## AsCuO4Pb (P-1)
r2SCAN meta-GGA results
CV,m at 50 K: 42.0 J/(mol K)
CV,m at 100 K: 75.6 J/(mol K)
CV,m at 200 K: 113.4 J/(mol K)
CV,m at 298 K: 135.1 J/(mol K)
CV,m at 600 K: 161.0 J/(mol K)
CV,m at 1000 K: 169.4 J/(mol K)